Simulation summary

| Crystal | Symmetry | Functional | Volume of the unit cell [Å³] | Number of atoms in the cell |
|---|---|---|---|---|
| Tb5Pd2Bi | I4/mcm | DFT-r2SCAN | 840.0 | 32 |